1. Rb₂WOCl₅ [I4mm]: r2SCAN+U+rVV10 average tungsten spin moment with its induced spin polarisation included 1 μB
2. MgMnSc4S8 [R3m]: DFT (r2SCAN) average manganese spin moment with its induced spin polarisation included 5 μB
3. Ba₂CuMn(P₂O₇)₂ [P1]: r2SCAN+U average copper spin moment with its induced spin polarisation included 1 μB, average manganese spin moment with its induced spin polarisation included 5 μB
4. YFeNiGe₂ [I-4m2]: DFT (r2SCAN) average iron spin moment with its induced spin polarisation included 2.43 μB
5. Sc6CoSn2 [P-62m]: DFT (r2SCAN) average cobalt spin moment with its induced spin polarisation included 2.88 μB
6. K₂RuO₃(OH)₂ [P2₁2₁2₁]: DFT (r2SCAN) average ruthenium spin moment with its induced spin polarisation included 2 μB
7. CoRuF5 [C2/c]: r2SCAN+U average cobalt spin moment with its induced spin polarisation included 3 μB, average ruthenium spin moment with its induced spin polarisation included 1 μB
8. RhPd2Ag [R-3m]: DFT (r2SCAN) average rhodium spin moment with its induced spin polarisation included 1.23 μB, average palladium spin moment with its induced spin polarisation included 0.31 μB
9. AlCrIrO₆ [P4₂nm]: DFT (r2SCAN) average chromium spin moment with its induced spin polarisation included 2.21 μB, average iridium spin moment with its induced spin polarisation included 0.68 μB
10. TiMnRhGa [I-4m2]: DFT (r2SCAN) average manganese spin moment with its induced spin polarisation included 4.03 μB
11. Zr5FeAu2 [Pbam]: DFT (r2SCAN) average iron spin moment with its induced spin polarisation included 0.26 μB
12. GdOCl (gadolinium oxychloride) [P4/nmm]: DFT (r2SCAN) average gadolinium spin moment with its induced spin polarisation included 7 μB
13. CaRhO₃ [P6₃22]: DFT (r2SCAN) average rhodium spin moment with its induced spin polarisation included 0.98 μB
14. FeAl(BO₃)₂ [R-3]: r2SCAN+U average iron spin moment with its induced spin polarisation included 5 μB
15. Mg2MnF6 [P-31m]: r2SCAN+U average manganese spin moment with its induced spin polarisation included 5 μB
16. K₂IrBr₆ (potassium hexabromoiridate(IV)) [Fm-3m]: DFT (r2SCAN) average iridium spin moment with its induced spin polarisation included 1 μB
17. Sc2FeAl4Si2 [I4/mmm]: DFT (r2SCAN) average iron spin moment with its induced spin polarisation included 0.78 μB
18. TlBiVI₆ [P312]: r2SCAN+U+rVV10 average vanadium spin moment with its induced spin polarisation included 3 μB
19. Cr₂Rh₃ [I4/mmm]: DFT (r2SCAN) average chromium spin moment with its induced spin polarisation included 2.2 μB
20. VCoRhGa [F-43m]: DFT (r2SCAN) average vanadium spin moment with its induced spin polarisation included 0.30 μB, average cobalt spin moment with its induced spin polarisation included 1.69 μB
21. BiPtCr2O8 [Cmmm]: DFT (r2SCAN) average chromium spin moment with its induced spin polarisation included 2.5 μB
22. V₃Sn [Pm-3n]: DFT (r2SCAN) (remark: The state that began with all its spins parallel has lost its moments, and lies 55 meV per spin above this order in r2SCAN, which is far less than parallel spins do in the model. So its spins don't follow the model, and none of these values can be relied on) average vanadium spin moment with its induced spin polarisation included 1.68 μB
23. MnWO₄ (manganese(II) tungstate) [P2₁/c]: r2SCAN+U average manganese spin moment with its induced spin polarisation included 5 μB
24. RbMgMnCl5 [C2/c]: r2SCAN+U+rVV10 average manganese spin moment with its induced spin polarisation included 5 μB
25. Rb2WI2Cl4 [I4/mmm]: r2SCAN+U+rVV10 average tungsten spin moment with its induced spin polarisation included 2 μB
26. MgMnUO₆ [P4₂nm]: r2SCAN+U average manganese spin moment with its induced spin polarisation included 3 μB
27. MgCoMnF₆ [P-31c]: r2SCAN+U average cobalt spin moment with its induced spin polarisation included 3 μB, average manganese spin moment with its induced spin polarisation included 5 μB
28. Rb₂TcF₆ [P-3m1]: DFT (r2SCAN) average technetium spin moment with its induced spin polarisation included 3 μB
29. Fr₂MoOF₅ [I4mm]: r2SCAN+U average molybdenum spin moment with its induced spin polarisation included 1 μB
30. Y2CoGeO6 [P21/c]: r2SCAN+U average cobalt spin moment with its induced spin polarisation included 3 μB